[MACE-MPA-0 (machine-learned potential)] Ga₇PAs₆ in R3m: unit cell volume (hexagonal axes) = 975.1 Å³, number of formula units Z = 3, volume per atom = 23.22 Å³
[vdW-DF2] Nb8Ag in I4/mmm: cell volume (18 atoms) = 347.3 Å³
[PBE] rutile-type tungsten dioxide: unit cell volume = 67.87 Å³, number of formula units Z = 2
[PBEsol] In₆Se in R-3m: volume of the unit cell (hexagonal axes, Z = 6) = 1391 Å³, volume per atom = 33.11 Å³
[PBEsol] B2 MgAg: volume of the unit cell = 35.37 Å³, number of formula units Z = 1
[rev-vdW-DF2] lead(II) sulfide in I4/mmm: cell volume = 106.0 Å³, number of formula units Z = 2
[MS2] Zn₄TeSeS₂ in Cm: unit cell volume = 356.8 Å³, number of formula units Z = 2
[vdW-DF-C09] PtNiS₄ in P2/m (remark: doubtful: it relaxed to a cell whose proportions differ from the given one's by over 8%): volume of the unit cell = 95.58 Å³, number of formula units Z = 1
[PBEsol] Hg₄MgSe₂Te₃ in Imm2: volume of the conventional unit cell = 634.4 Å³, number of formula units Z = 2
[HSE06+D3(BJ)] Y₂ScH₃I₆ in Cm: volume of the unit cell = 576.1 Å³, number of formula units Z = 2
[PBEsol] Al₃Ti₂N₃O₄ in I-4m2: conventional cell volume (24 atoms) = 257.0 Å³
[r2SCAN] PtIrO₂ in R-3m: cell volume V (hexagonal axes) = 148.8 Å³, number of formula units Z = 3
[r2SCAN] Y₂AlC in P6₃/mmc: volume of the conventional unit cell (8 atoms) = 176.9 Å³
[HSE12] V6CN2 in P312: unit cell volume = 91.33 Å³, number of formula units Z = 1
[SevenNet-l3i5 (machine-learned potential)] NbSiC₂ in R3m: unit cell volume (hexagonal axes) = 148.8 Å³, number of atoms in the cell = 12
[PBEsol] KNaMnH₆ in P4/nmm: cell volume (Z = 2) = 223.5 Å³, volume per atom = 12.42 Å³